First-principles data

r2SCAN run on monoclinic Ba2GeSi2 (C2/m) finished: resistivity times mean free path along worst axis = 62.0 ×10⁻¹⁶ Ω m²
r2SCAN run on Pd4SbP (Cmc21) finished: resistivity times mean free path along worst axis = 23.6 ×10⁻¹⁶ Ω m²
r2SCAN run on monoclinic lanthanum zinc germanide (LaZn3Ge2) (C2/m) finished: resistivity times mean free path along worst axis = 24.8 ×10⁻¹⁶ Ω m²
r2SCAN run on PdPtAl (Pnma) finished: resistivity times mean free path along worst axis = 24.7 ×10⁻¹⁶ Ω m²